Calculated properties

Experimentally, unstrained PbTiO3 (P4mm) has a thermal conductivity of 2 W/(m K) (single crystal). With DFT (PBEsol), we obtain for tetragonal PbTiO3 (space group #99) (+2% (100) biaxial strain) a lowest Γ-point phonon frequency excluding acoustic modes (imaginary reported as negative) of 92.43 cm⁻¹, an average κL at 300 K of 4.379 W/mK, an in-plane (⊥ c) lattice thermal conductivity at 300 K of 5.130 W/mK, a c-axis lattice thermal conductivity at 300 K of 2.877 W/mK and an isotopically pure lattice thermal conductivity κ_pure at 300 K, averaged over x, y and z of 4.388 W/mK. With r2SCAN+rVV10, we obtain for tetragonal CoPt (100) deposited on orthorhombic Y3GaO6 (110) a d_min (film–substrate) of 2.09 angstrom and an interface dipole Δ of 1.35 eV. Calculations on ZrOSe (space group #198) with r2SCAN meta-GGA yield a conduction-band effective mass of 1.10 m_e. With r2SCAN meta-GGA, we obtain for Ti2Mn2CoRhSi2 (space group P-4m2) an E_f of -0.62 eV/atom. Calculations on Ta3TeI4Br3 (space group #156) with r2SCAN+rVV10 yield a 5p orbital population per I atom (occupied states) of 5.2, an I 5p-band center vs. VBM (occupied states) of -2.91 eV, a 4p orbital population per Br atom (occupied states) of 5.2 and a Br 4p-band center vs. VBM (occupied states) of -4.47 eV. With r2SCAN meta-GGA, we obtain for the (101) surface of NbNiIr (space group Pnma) (no spin) a vacuum work function of 4.45 eV. Calculations on Y2Mg3Ag2 (space group #12) with r2SCAN meta-GGA yield a C44 of 42.8 GPa, a C55 of 19.7 GPa, a C66 of 36.1 GPa, a C15 of -1.6 GPa, a C25 of 0.1 GPa and a C35 of 6.2 GPa. With r2SCAN meta-GGA, we obtain for Ba2SrTaO6 (space group #14) an unscreened plasma frequency of 0.55 eV, an rms electron group velocity at EF of 0.75 ×10⁵ m/s, an electrical resistivity times electron MFP of 128 ×10⁻¹⁶ Ω m², a smallest principal plasma frequency of 0.50 eV, a largest principal value of ωp of 0.63 eV and a ρ × λ (best axis) of 103 ×10⁻¹⁶ Ω m². Calculations on CaPtCl6 (space group #15) with r2SCAN+rVV10 yield a hole effective mass at 21° from the a* axis of 3.4 m_e, a b-axis hole effective mass of 7.5 m_e and a hole effective mass at 21° from the c axis of 9.5 m_e. Calculations on ordered Sc0.125Al0.875N (space group #8) with r2SCAN shifted to the HSE06 gap yield a RI (λ = 589 nm, ⊥ ab plane) of 2.10, a refractive index at 589 nm for light polarized along b of 2.10 and an index of refraction along a at a wavelength of 589 nm of 2.13. With r2SCAN meta-GGA, we obtain for a (221)-oriented Nb3Pd surface (space group #223) a surface formation energy of 2.51 J m-2. Calculations on a (111)-oriented Nb7IrGa24 surface (space group #123) with r2SCAN meta-GGA yield a surface formation energy of 1.06 J m-2. With r2SCAN+rVV10, we obtain for Ca(SH)Cl (space group #12) an E_f of -1.69 eV/atom. With r2SCAN with HSE06 band edges, we obtain for Si on P's site in LiBeP (space group P4/nmm) (in the growth that favours it most) a defect formation energy E^f for a mid-gap Fermi level of 0.91 eV. With r2SCAN+rVV10, we obtain for ZnInGeAs3 (space group #8) a mean vibrational wavenumber of the Zn sublattice of 151 cm⁻¹, a mean vibrational wavenumber of the In sublattice of 124 cm⁻¹, a mean vibrational wavenumber of the Ge sublattice of 185 cm⁻¹ and a mean vibrational wavenumber of the As sublattice of 177 cm⁻¹. With HSE06 hybrid DFT, we obtain for La5AgS8 (space group #82) a calculated electronic band gap of 2.34 eV. With DFT-LDA, we obtain for Cu2InGaTe2Se2 (space group Fmm2) a mean atomic volume of 25.3 Å^3/atom. Calculations on the point defect Ru_V in rutile VO2 (25% Ru doping) with r2SCAN meta-GGA (remark: doubtful) yield a unit-cell parameter a of 4.581 angstrom, a lattice parameter c of 2.831 angstrom, an average distance from the impurity site to the 6 nearest atoms of 1.977 angstrom and an atomic volume change ΔΩ/Ω0 of 1.840 %. Calculations on zircon-type TbAsO4 (100) on tetragonal La2O2Te (101) with r2SCAN+rVV10 with HSE06 band edges (remark: 4f levels left out) yield a band offset VBM(film) − VBM(substrate) of -4.53 eV and a band offset CBM(film) − CBM(substrate) of -1.14 eV. Calculations on PbNi(SeO3)2 (space group Pnma) with r2SCAN+U yield a Weiss constant θ of -23 K. With r2SCAN meta-GGA, we obtain for ordered Mg0.5Cd0.5O (space group #33) a bulk modulus K of 116 GPa. Calculations on Mg4Sb5As3 (space group P1) with DFT (PBEsol) (remark: doubtful) yield a mean clamped-ion dielectric constant of 10.86 and an orientationally averaged refractive index in the long-wavelength limit of 3.295. With r2SCAN+U, we obtain for FeSO3 (space group #62) an effective mass of holes in the c direction of 2.9 m_e, a hole effective mass along the a axis of 7.9 m_e and a b-axis hole effective mass of 12 m_e. Calculations on the point defect F_Se in Al2Se3 (space group #9) (site 4a: 0.14 0.42 0.36) with r2SCAN+rVV10 with HSE06 band edges (remark: further charges may be stable) yield an ε(+1/-1) − Ev of 2.07 eV and an Ec − ε(+1/-1) of 0.90 eV. With r2SCAN shifted to the HSE06 gap, we obtain for GdCoH3 (space group #63) a long-wavelength refractive index of 3.82, a clamped-ion dielectric permittivity ε(∞) of 14.6, an index of refraction n for 589 nm light of 3.89, a Δn (long-wavelength limit) of 0.600, a birefringence (λ = 589 nm) of 2.102 and a direct-transition absorption onset at α = 1 × 10⁴ cm⁻¹ of 0.82 eV. With r2SCAN+rVV10 with HSE06 band edges, we obtain for the point defect Te_Sb in BiSb7Te12 (space group #12) (Wyckoff position 4i (0.39, 0, 0.19)) (remark: further charges may be stable) a ZPL for capture of a valence-band hole (initial charge state -1) of 0.27 eV, a reorganisation energy λ for hole capture by a centre of charge -1 of 0.12 eV, an average phonon energy ⟨ħω⟩ for hole trapping at a defect of charge -1 of 13 meV, a lower limit on the Huang–Rhys factor for hole capture by a center of charge -1 of 9.7 and a classical energy barrier for hole capture by multiphonon emission at charge -1 of 0.05 eV. Calculations on CuCoSn4 (space group I422) with r2SCAN meta-GGA yield a mean atomic volume of 19.2 Å^3/atom. With r2SCAN meta-GGA, we obtain for PdPtCuSb (space group #216) a 5s orbital population per Sb atom (occupied states) of 1.6, an occupied Sb 5s band center relative to the Fermi level of -10.26 eV, a 5p orbital population per Sb atom (occupied states) of 3.3 and an occupied Sb 5p band center relative to the Fermi level of -4.95 eV. With r2SCAN meta-GGA, we obtain for TiCu3Ga (space group Cmcm) a lightness (L*) of 73, an a* of 2, a b* coordinate in CIELAB colour space of 4 and a CIELAB chroma C* of 5. Calculations on MgHfCo2 (space group #225) with r2SCAN meta-GGA yield a largest local spin moment inside an integration sphere of 1.21 μB. Calculations on Y4Ag3Au2 (space group #164) with r2SCAN meta-GGA yield a 4d orbital population per Y atom (occupied states) of 2.2, an occupied Y 4d band center relative to the Fermi level of -2.24 eV, a 4d orbital population per Ag atom (occupied states) of 9.8, an occupied Ag 4d band center relative to the Fermi level of -5.02 eV, a 5d orbital population per Au atom (occupied states) of 9.5 and an occupied Au 5d band center relative to the Fermi level of -5.28 eV. With r2SCAN meta-GGA, we obtain for YAu2(SO4)4 (space group #12) a 300 K effective density of valence-band states NV of 1.5e+20 per cm³, a ΔE to next VB (same spin) of 1.49 eV and an energy distance to the opposite-spin VBM of 1.52 eV.